Simulation summary

When Co<sub>3</sub>Zn in Pm-3m, #221 is calculated with DFT (PBE), the theoretical density is 8.69 g/cm³, the cohesive energy (E<sub>coh</sub>) is 3.97 eV atom⁻¹ and the DOS(E<sub>F</sub>) is 1.69 per eV per atom.

We ran r2SCAN+rVV10 on scandium carbodiimide in C2/m, #12 and found that its theoretical density is 2.59 g/cm³ and its cohesive energy (E<sub>coh</sub>) is 6.29 eV atom⁻¹.

When PtCu<sub>3</sub>H in Pm-3m, #221 is calculated with r2SCAN meta-GGA, the theoretical density is 12.30 g/cm³, the formation energy with respect to competing phases is 126 meV/atom, the cohesive energy (E<sub>coh</sub>) is 3.94 eV atom⁻¹ and the DOS(E<sub>F</sub>) is 0.28 per eV per atom.

When CrTiO<sub>3</sub> in P-1, #2 is calculated with r2SCAN+U, the theoretical density is 4.79 g/cm³.

We ran r2SCAN meta-GGA on guyanaite (chromium oxyhydroxide) in Pmn2<sub>1</sub>, #31 and found that its theoretical density is 4.53 g/cm³, its formation energy with respect to competing phases is -8 meV/atom and its cohesive energy (E<sub>coh</sub>) is 4.81 eV atom⁻¹. Experiment gives CrO(OH) (bracewellite, Pnma) a density of 4.47 g/cm³ (single crystal).

When Ba<sub>2</sub>La<sub>2</sub>MnW<sub>2</sub>O<sub>12</sub> in R-3m, #166 is calculated with r2SCAN+U, the theoretical density is 7.49 g/cm³ and the formation energy with respect to competing phases is 41 meV/atom.

We ran r2SCAN meta-GGA on RbAuO in I4/mmm and found that its theoretical density is 6.86 g/cm³, its formation energy with respect to competing phases is -78 meV/atom and its cohesive energy (E<sub>coh</sub>) is 3.27 eV atom⁻¹.

When CsTmS<sub>2</sub> in P6<sub>3</sub>/mmc, #194 is calculated with r2SCAN meta-GGA, the theoretical density is 5.41 g/cm³ and the formation energy with respect to competing phases is -74 meV/atom.

When YAgAl<sub>2</sub> in R-3m, #166 is calculated with r2SCAN meta-GGA, the theoretical density is 5.34 g/cm³, the formation energy with respect to competing phases is 14 meV/atom, the cohesive energy (E<sub>coh</sub>) is 4.00 eV atom⁻¹ and the DOS(E<sub>F</sub>) is 0.51 per eV per atom.

When FePdF<sub>6</sub> in C2/m, #12 is calculated with r2SCAN+U, the theoretical density is 3.15 g/cm³ and the formation energy with respect to competing phases is 59 meV/atom.

When ThIrCu in P-6m2, #187 is calculated with r2SCAN+rVV10, the theoretical density is 13.53 g/cm³, the formation energy with respect to competing phases is 189 meV/atom, the cohesive energy (E<sub>coh</sub>) is 6.57 eV atom⁻¹ and the DOS(E<sub>F</sub>) is 0.55 per eV per atom.

We ran r2SCAN+rVV10 on NaNbN<sub>2</sub> in P6<sub>3</sub>/mmc, #194 and found that its theoretical density is 5.04 g/cm³ and its cohesive energy (E<sub>coh</sub>) is 5.40 eV atom⁻¹.

We ran r2SCAN meta-GGA on potassium calcium fluoride in Pm-3m, #221 and found that its theoretical density is 2.63 g/cm³ and its cohesive energy (E<sub>coh</sub>) is 4.80 eV atom⁻¹. As measured, KCaF3 (Pnma) has a density of 2.67 g/cm³ (single crystal, laser host, lightly Yb-doped).

We ran r2SCAN meta-GGA on CsCl-type tin telluride and found that its theoretical density is 6.99 g/cm³, its formation energy with respect to competing phases is 314 meV/atom, its cohesive energy (E<sub>coh</sub>) is 2.72 eV atom⁻¹ and its DOS(E<sub>F</sub>) is 0.69 per eV per atom. When SnTe (Fm-3m) is measured, the cohesive energy is 568 kJ/mol (heats of formation). When SnTe (rock salt, Fm-3m) is measured, the density is 6.44 g/cm³ (300 K).

When TaNbCN in R3m, #160 is calculated with r2SCAN meta-GGA, the theoretical density is 11.24 g/cm³, the cohesive energy (E<sub>coh</sub>) is 7.61 eV atom⁻¹ and the DOS(E<sub>F</sub>) is 0.40 per eV per atom.

When Ac<sub>2</sub>BiO<sub>3</sub>Br<sub>3</sub> in P2<sub>1</sub>/m, #11 is calculated with r2SCAN meta-GGA, the theoretical density is 7.61 g/cm³ and the cohesive energy (E<sub>coh</sub>) is 5.05 eV atom⁻¹.